Computed values

ZnMnIn2O6 (space group R3) by r2SCAN+U and HSE06 (remark: signs depend on the cell's orientation) => piezoelectric matrix element d11 (strain-charge form) 3.5 pC/N, piezoelectric matrix element d14 (strain-charge form) -4.1 pC/N, piezoelectric matrix element d15 (strain-charge form) 12.1 pC/N, piezoelectric matrix element d22 (strain-charge form) 2.7 pC/N, piezoelectric matrix element d31 (strain-charge form) 0.1 pC/N, piezoelectric matrix element d33 (strain-charge form) 10.3 pC/N
α-MnTe (space group P63/mmc) by HSE => computed Eg (direct) 2.17 eV, computed electronic band gap Eg with SOC included 1.09 eV [experimental value: smallest direct gap = 1.3 eV (NiAs type, approximate), band gap = 1.27 eV (NiAs type)]
BaMg2O3 (space group Immm) by GGA-PBEsol => polycrystalline shear modulus in the Voigt-Reuss-Hill approximation 66.81 GPa, E_Hill 168.0 GPa, νH 0.257, polycrystalline longitudinal sound velocity 6.427 km/s, vt (polycrystal) 3.674 km/s
Ba2SnOF6 (space group Cc), 300 K by r²SCAN => intragrain lattice thermal conductivity along a for a grain size of 100 nm 1.1 W m-1 K-1, phonon thermal conductivity in the b direction inside one 100 nm grain 0.95 W m-1 K-1, intragrain lattice thermal conductivity along c for a grain size of 100 nm 1.5 W m-1 K-1
Ca3YAlTi3O12 (space group P1) by B3LYP => net spin moment 0.0 μB/atom
In on SiGe(001) by r2SCAN with HSE06 band edges => electron barrier height 0.786 eV, hole barrier height 0.248 eV
Sc5N7 (space group P4/mmm) by r²SCAN => computed band gap 0.0 eV
indium tribromide, freestanding sheet by r²SCAN (remark: doubtful) => direction-averaged hole mass mh (harmonic mean) 1.020 m0
Cd2PtAg (space group P4/mmm) by HSE (remark: doubtful: it includes the strain energy of another functional's geometry) => ΔEf -0.3 eV/atom
Tl2CdGeTe4 (space group I-42m), holes by r2SCAN + spin-orbit coupling (remark: The undoped crystal's own electrons and holes change the coefficient by 10 μV/K or more up to 10¹⁹ per cm³ at 600 K and up to 10¹⁹ at 900 K, and the second set's often at heavier doping and lower temperature too. Those values, of which some even have their sign reversed, hang on the gap, and on giving electrons and holes the same relaxation time. r2SCAN usually makes a gap too narrow. HSE06 gives these bands a gap of 0.59 eV) => Seebeck coefficient at 900 K and a carrier concentration of 1e+18 cm⁻³ -98 μV/K, Seebeck coefficient at 900 K and a carrier concentration of 1e+19 cm⁻³ 83 μV/K, Seebeck coefficient at 900 K and a carrier concentration of 1e+20 cm⁻³ 191 μV/K, Seebeck coefficient at 900 K and a carrier concentration of 1e+21 cm⁻³ 92 μV/K
NbSe2Br2 (space group P-1) by HSE06 + spin-orbit coupling => thermoelectric power of the undoped crystal at 900 K -288 μV/K
C9H10N2O4S (space group P2_1) by r2SCAN+rVV10 => sulfur electric field gradient (Vzz) 15.9 ×10²¹ V/m², EFG asymmetry parameter η at the S site 0.48, S quadrupolar coupling magnitude 26.7 MHz, highest S NQR frequency 13.9 MHz
Zr8Cu2AsP (space group P4/m), 2 + 2 superlattice by r²SCAN => cell volume per atom 19 Å³/atom
CoO (space group P42/mmc), on the lattice of CrO by OFR2 => computed band gap 0.0 eV
ordered PtSe0.5S0.5 (space group P-4m2) by r²SCAN => Pt root mean square displacement (1D RMSD) at 298 K 0.078 Å, Se root mean square displacement (1D RMSD) at 298 K 0.074 Å, S root mean square displacement (1D RMSD) at 298 K 0.075 Å
GaOsO4 (space group Cmmm) by r²SCAN => highest magnetic moment on any atom 0.43 Bohr magnetons, saturation magnetisation μ_0M_s 0.00 T, energetic preference for ferromagnetism over the lowest-lying alternative ordering -9 meV per magnetic atom